Simulation summary

PET-OMat-S (machine-learned potential) gives CoSi2 (space group P6/mmm) a unit cell volume (Z = 1) of 38.36 Å³ and a volume per atom of 12.79 Å³.
r2SCAN predicts that VEu2O4 (space group I4/mmm) has a unit cell volume (Z = 2) of 179.6 Å³.
PBE predicts that TaNbP2 (space group Cm) has a cell volume V (16 atoms) of 255.2 Å³ and a volume per atom of 15.95 Å³.
PBEsol predicts that ZrCdH6 (space group R-3m) has a unit cell volume (hexagonal axes) of 176.9 Å³ and a number of atoms in the cell of 24.